Calculated properties

When a bilayer with LaOI on top of GaTe is calculated with HSE06 with r2SCAN's spin-orbit shift, the calculated lower sheet's gap is 2.11 eV and the calculated upper sheet's gap is 4.50 eV.

When a bilayer with SnSe2 on top of BiTeBr is calculated with HSE06 with r2SCAN's spin-orbit shift, the calculated lower sheet's gap is 1.41 eV and the calculated upper sheet's gap is 1.45 eV.

We ran HSE06 with r2SCAN's spin-orbit shift on a bilayer with SnSe2 on top of PtTeS and found that its calculated lower sheet's gap is 1.230 eV and its calculated upper sheet's gap is 1.452 eV.

We ran HSE06 with r2SCAN's spin-orbit shift on WTe2 on MoSeS and found that its calculated lower sheet's gap is 1.94 eV and its calculated upper sheet's gap is 1.14 eV.

When a bilayer with WS2 on top of HfNCl is calculated with HSE06 with r2SCAN's spin-orbit shift, the calculated lower sheet's gap is 3.37 eV and the calculated upper sheet's gap is 2.04 eV.